- CaMnOS (P6$_3$mc): HSE06 hybrid DFT calculated smallest valence-to-conduction band separation at the same k-point 3.72 eV
- LiAg2Ge (Fm-3m): r2SCAN meta-GGA unscreened Drude plasma energy 6.73 eV, energy of the lowest plasmon mode 2.05 eV, transparency window width above the plasmon energy 0.00 eV, −ε′/ε″ (633 nm) 0.92, solar absorptance of an opaque sample 33 %, luminous transmittance of a 10 nm thick film 53 %
- strontium copper oxide (SrCu$_2$O$_3$) (Pmmn), uniaxial strain ∥ [001]: -1.5%: HSE06 hybrid DFT DOS near E$_F$ (about ±0.4 eV) 0.232 states/eV per atom, E$_{strained}$ − E$_{unstrained}$ 1.026 meV atom⁻¹, uniaxial tensile stress (negative in compression) -1.601 GPa
- calcium chromium cobalt phosphide (CaCrCoP$_2$) (I-4m2): r2SCAN meta-GGA mean Bader basin volume V$_{Bader}$ of Ca 13.2 Å³, mean Bader basin volume V$_{Bader}$ of Cr 10.9 Å³, mean Bader basin volume V$_{Bader}$ of Co 12.7 Å³, mean Bader basin volume V$_{Bader}$ of P 21.4 Å³
- CuHg3AlO5 (P-1): r2SCAN+rVV10 maximum magnetic moment on an individual atom 0.61 Bohr magnetons, volume magnetization μ$_{0M}$ 0.00 T, magnetic energy difference ΔE = E$_{other}$ − E$_{FM}$ (lowest-energy other order) -26 meV per magnetic atom
- SiGe$_3$S$_6$Se$_2$ (P1): rVV10 (remark: doubtful: it relaxed to a cell whose proportions differ from the given one's by over 8%) calculated band-gap energy 1.35 eV
- ytterbium rhodium oxide (YbRhO$_3$) (Cmcm): r2SCAN meta-GGA net spin moment 0.00 μB per atom
- MgPd$_9$Zn$_2$ intermetallic (P4/mmm): r2SCAN meta-GGA enthalpy of formation -0.36 eV atom⁻¹
- K$_3$MoO(SH)S$_3$ (Pmn2$_1$): r2SCAN+rVV10 C11 39.5 GPa, C12 12.6 GPa, C13 13.5 GPa, C22 40.2 GPa, C23 12.5 GPa, C33 37.0 GPa
- magnesium orthotellurate (R-3), free holes: HSE06 + SOC (remark: The holes are so heavy that they may hop rather than move in bands, which the calculation assumes) thermoelectric power (TEP) at 600 K with doping of 1e+18 per cubic centimetre 820 uV/K, thermoelectric power (TEP) at 600 K with doping of 1e+19 per cubic centimetre 622 uV/K, thermoelectric power (TEP) at 600 K with doping of 1e+20 per cubic centimetre 423 uV/K, thermoelectric power (TEP) at 600 K with doping of 1e+21 per cubic centimetre 223 uV/K
- zirconium oxide (Zr$_4$O) (Cmce): r2SCAN meta-GGA density of electronic states at ε$_F$ 0.60 per eV per atom
- fcc Rn: r2SCAN+D4 effective mass of electrons 0.32 m_e